First-principles data

| Crystal | Space group | Functional | Result |
|---|---|---|---|
| tetragonal Cu$_{4}$Ni | #87 | DFT (PBEsol) | cell volume 110.8 Å³; number of atoms in the cell 10; volume per atom 11.08 Å³ |
| monoclinic In$_{5}$Rh$_{2}$ | #12 | r2SCAN meta-GGA | cell volume (Z = 2) 284.6 Å³ |
| tetragonal Ni$_{5}$Sc$_{4}$Ti | #123 | r2SCAN meta-GGA | cell volume 151.5 Å³; number of atoms in the cell 10; volume per atom 15.15 Å³ |
| zinc blende gallium monoarsenide | - | DFT (PBE) | cell volume (Z = 4) 191.9 Å³; volume per atom 23.98 Å³ |
| rhombohedral Li$_{2}$O$_{11}$Ta$_{4}$ | #167 | r2SCANh | cell volume (hexagonal axes) 1216 Å³; number of formula units Z 6 |
| tetragonal CaNaO$_{2}$ | #123 | PBE+D4 | cell volume (Z = 1) 55.35 Å³ |
| tetragonal AgAl$_{4}$Cu | #123 | DFT-LDA | cell volume 102.2 Å³; number of formula units Z 1; volume per atom 17.03 Å³ |
| TaFeRu2 | Fm-3m | r2SCAN meta-GGA | cell volume 232.5 Å³; number of formula units Z 4; volume per atom 14.53 Å³ |
| trigonal CrF$_{6}$Hg$_{3}$Se$_{2}$ | #164 | r2SCAN+rVV10 | cell volume 220.6 Å³; number of atoms in the cell 12; volume per atom 18.38 Å³ |
| rhombohedral BePb$_{3}$S$_{2}$Se$_{2}$ | #160 | DFT (PBEsol) | cell volume (hexagonal axes) 680.6 Å³; number of atoms in the cell 24; volume per atom 28.36 Å³ |
| tetragonal O$_{48}$Pb$_{16}$PdTi$_{12}$Zr$_{3}$ | #99 | r2SCANh | cell volume (80 atoms) 1042 Å³; volume per atom 13.02 Å³ |
| Mg2ZnNi | P4/mmm | r2SCAN meta-GGA | cell volume (4 atoms) 61.14 Å³ |